Calculated properties

- Ca5Ag2Ga (I4/mcm), (110) surface, ending in Ag over 2 Ca and, on the other side, ending in Ca4Ag2 over Ag: r²SCAN average surface energy of the two slab faces 0.73 J/m2, mean direction-averaged surface stress (tensile positive) 0.4 N/m
- SrPdGe$_{3}$(1 0 1) slab (I4mm, #107), outermost layer half a layer of Sr, subsurface Ge: r²SCAN average surface energy of the two slab faces 0.88 J/m2, mean direction-averaged surface stress (tensile positive) 1.2 N/m
- Zr$_{6}$NiGa$_{2}$(0001) slab (P$\bar{6}$2m, #189), outermost layer Zr$_{3}$Ga$_{2}$, subsurface Zr$_{3}$Ni and, on the other side, outermost layer Zr$_{3}$Ni, subsurface Zr$_{3}$Ga$_{2}$: r²SCAN average surface energy of the two slab faces 1.81 J/m2, mean direction-averaged surface stress (tensile positive) 1.8 N/m
- Ca$_{2}$AuGa$_{7}$(0 0 1) slab (P4mm, #99), outermost layer half a layer of Ca, subsurface Ga, 2 Ga, Ga, Ca and Au and, on the other side, outermost layer half a layer of Ca, subsurface Ga: r²SCAN average surface energy of the two slab faces 1.05 J/m2, mean direction-averaged surface stress (tensile positive) 0.5 N/m
- Ru$_{2}$MnAl(1 1 1) slab (Fm$\bar{3}$m, #225), outermost layer Mn, subsurface Ru and, on the other side, outermost layer Ru, subsurface Al: r²SCAN average surface energy of the two slab faces 3.03 J/m2, mean direction-averaged surface stress (tensile positive) 1.0 N/m
- HoCuSi(0001) slab (P6$_{3}$/mmc, #194), outermost layer CuSi, subsurface Ho and, on the other side, outermost layer Ho, subsurface CuSi: r²SCAN average surface energy of the two slab faces 1.88 J/m2, mean direction-averaged surface stress (tensile positive) 1.8 N/m
- Hf$_{3}$Zr$_{5}$N$_{8}$(01$\bar{1}$2) slab (R$\bar{3}$m, #166), outermost layer HfZr$_{3}$N$_{4}$, subsurface Hf$_{2}$Zr$_{2}$N$_{4}$ and, on the other side, outermost layer Hf$_{2}$Zr$_{2}$N$_{4}$, subsurface HfZr$_{3}$N$_{4}$: r²SCAN average surface energy of the two slab faces 1.62 J/m2, mean direction-averaged surface stress (tensile positive) 3.5 N/m
- β1-Cu3Al (Fm-3m), (111) surface, ending in Cu over Cu and Al and, on the other side, ending in Cu over Al: r²SCAN average surface energy of the two slab faces 1.86 J/m2, mean direction-averaged surface stress (tensile positive) -0.3 N/m
- ScZr6In (P4/mmm), (100) surface, ending in ScZr2In over 4 Zr and, on the other side, ending in 4 Zr over ScZr2In: r²SCAN average surface energy of the two slab faces 1.52 J/m2, mean direction-averaged surface stress (tensile positive) 1.7 N/m
- Mg$_{5}$Zn(1 0 0) slab (P4/mmm, #123), outermost layer Mg$_{2}$Zn, subsurface 3 Mg and, on the other side, outermost layer 3 Mg, subsurface Mg$_{2}$Zn: r²SCAN average surface energy of the two slab faces 0.86 J/m2, mean direction-averaged surface stress (tensile positive) 0.9 N/m
- La$_{8}$IrSe$_{4}$S$_{3}$(10$\bar{1}$1) slab (R$\bar{3}$m, #166), outermost layer 2 Se (out of Se$_{2}$S$_{2}$), subsurface 4 La and, on the other side, outermost layer 2 S (out of Se$_{2}$S$_{2}$), subsurface 4 La: r2SCAN+rVV10 average surface energy of the two slab faces 1.31 J/m2, mean direction-averaged surface stress (tensile positive) -0.3 N/m
- Ta2FeB2 (P4/mbm), (100) surface, ending in Fe over B and, on the other side, ending in B over Ta: r²SCAN average surface energy of the two slab faces 3.51 J/m2, mean direction-averaged surface stress (tensile positive) 2.7 N/m